DFT results

crystal & space group & functional & result \\
\hline
Li6CoBr8 & Fm-3m & HSE06 & magnitude of the largest Co magnetic moment within atomic spheres 2.69 μB \\
Mg8IrAg2 & Immm & r²SCAN & plasma frequency 4.99 eV; RMS Fermi velocity 7.59 ×10⁵ m/s; figure of merit ρ0λ 15.7 ×10⁻¹⁶ Ω m²; ħω_p,min 3.88 eV; max. plasma freq. 5.95 eV; resistivity scaling figure of merit ρλ for the best axis 12.0 ×10⁻¹⁶ Ω m² \\
Mo6GeSi & Pm-3 & r²SCAN & optical dielectric constant (real part, 633 nm) 7.6; imaginary part of the dielectric function at 633 nm 33 \\
SrRuIrGa2 & I-4m2 & r²SCAN & plasma frequency 3.63 eV; RMS Fermi velocity 4.22 ×10⁵ m/s; figure of merit ρ0λ 16.3 ×10⁻¹⁶ Ω m²; ħω_p,min 2.39 eV; max. plasma freq. 4.11 eV; resistivity scaling figure of merit ρλ for the best axis 13.1 ×10⁻¹⁶ Ω m² \\
Cu(111) on Ti-ended Ti2SC(0001) (211 MAX structure) & - & r²SCAN+rVV10 & work of separation 4.07 J/m^2; min(W_sep, 2γ_metal) 3.71 J/m^2; angle of contact 0 °; separation between the metal and substrate slabs 2.28 Å \\
K2Au3 & Immm & r²SCAN & density of states at the Fermi level with spin-orbit coupling 0.21 per eV per atom \\
SrPtO3 & Cmcm & r²SCAN & square root of the per-axis mean-square displacement (MSD) of Sr at 298 K 0.070 Å; square root of the per-axis mean-square displacement (MSD) of Pt at 298 K 0.051 Å; square root of the per-axis mean-square displacement (MSD) of O at 298 K 0.071 Å \\
BaFeF5 & P21/c & r²SCAN+U & square root of the per-axis mean-square displacement (MSD) of Ba at 0 K 0.039 Å; square root of the per-axis mean-square displacement (MSD) of Fe at 0 K 0.042 Å; square root of the per-axis mean-square displacement (MSD) of F at 0 K 0.068 Å \\
NaLiAlTi(PO4)3 & C2 & r²SCAN & average Na Bader charge 0.91 e; average Li Bader charge 0.92 e; average Al Bader charge 2.63 e; average Ti Bader charge 2.47 e; average P Bader charge 3.91 e; average O Bader charge -1.56 e \\
CuIn & P6/mmm & r²SCAN & closest Cu–Cu contact distance 2.66 Å; shortest Cu–In distance 2.66 Å \\
Ba2MnZrS5 & Cmc21 & r²SCAN+rVV10 & valence-band separation Ev1 − Ev2 within the VBM spin channel 0.00 eV \\
Mg2NiIr & P4/mmm & r²SCAN & magnitude of the Ni quadrupole coupling constant 6.32 MHz; highest Ni NQR frequency 3.16 MHz \\